Calculated properties

## NaAcFeH₆ [P3m1]
mBEEF results
unit cell volume: 94.36 Å³
number of formula units Z: 1

## Y₃Sn₆N₁₁ [P4bm]
DFT (PBE) results
unit cell volume (Z = 2): 712.7 Å³
volume per atom: 17.82 Å³

## CdHg5Te6 [C2]
DFT-LDA results
unit cell volume: 697.0 Å³
number of atoms in the cell: 24

## MgXeF4 [P4/mmm]
DFT (PBE) results
unit cell volume (6 atoms): 133.9 Å³

## NbZr₂C [Cmcm]
PET-MAD-S 1.6 (machine-learned potential) results
unit cell volume (Z = 4): 271.2 Å³

## Y₂Be₂SiO₇ [P2₁]
DFT-LDA results
unit cell volume (Z = 2): 246.5 Å³

## Rb₃AgMn₂Cl₉ [P3̄m1]
r2SCAN+U+rVV10 results
unit cell volume: 381.0 Å³
number of atoms in the cell: 15
volume per atom: 25.40 Å³

## ordered Ge₀.₅Sn₀.₅O₂ [F4̄3m]
SevenNet-l3i5 (machine-learned potential) results
unit cell volume (24 atoms): 605.4 Å³

## orthorhombic perovskite SrZrO₃ [Pnma]
DFT (PBE) results
unit cell volume: 283.4 Å³
number of formula units Z: 4
volume per atom: 14.17 Å³

## TiRuRhAl [P4mm]
PET-MAD-S 1.6 (machine-learned potential) results
unit cell volume: 56.01 Å³
number of formula units Z: 1

## ScSbSe₂Te [R3m]
r2SCAN+D3(BJ) results
unit cell volume (hexagonal axes): 403.9 Å³
number of atoms in the cell: 15
volume per atom: 26.93 Å³

## M'-YTaO₄
revTPSS results
unit cell volume (Z = 2): 147.8 Å³

## YSc₅Ni₂Zn₄ [C2/m]
DFT (PBEsol) results
unit cell volume: 421.6 Å³
number of formula units Z: 2
volume per atom: 17.57 Å³

## GaAl₅As₃P₃ [Pmm2]
DFT (PBE) results
unit cell volume: 266.0 Å³
number of formula units Z: 1
volume per atom: 22.17 Å³

## CdSiAsP [I2₁2₁2₁]
DFT (r2SCAN) results
unit cell volume: 360.8 Å³
number of formula units Z: 4

## Sc₄CBiPb [Cmcm]
hybrid DFT (HSE06) results
unit cell volume: 605.0 Å³
number of formula units Z: 4

## Sc₂NiRu [P4/mmm]
DFT (r2SCAN) results
unit cell volume (4 atoms): 63.80 Å³
volume per atom: 15.95 Å³

## TaWS₄ [P6̄m2]
PBE+D3(BJ) results
unit cell volume: 108.5 Å³
number of formula units Z: 1
volume per atom: 18.08 Å³

## AgC4NH3I [P-1]
r2SCAN+rVV10 results
unit cell volume: 281.8 Å³
number of formula units Z: 2

## Sc₂ZnO₄ [R3m]
MACE-MPA-0 (machine-learned potential) results
unit cell volume (hexagonal axes): 264.7 Å³
number of atoms in the cell: 21
volume per atom: 12.60 Å³

## Zr₃Ru₃SiAs₂ [P6̄2m]
DFT (r2SCAN) results
unit cell volume (9 atoms): 145.5 Å³
volume per atom: 16.17 Å³

## Zr₃Cu₃Sb₄ [I4̄3d]
DFT (r2SCAN) results
unit cell volume (Z = 4): 792.4 Å³

## Ca₂MgNP [P4/mmm]
SCAN results
unit cell volume: 92.97 Å³
number of atoms in the cell: 5

## wurtzite ZnSe [P63mc]
Stillinger-Weber (force field) results
unit cell volume (4 atoms): 91.09 Å³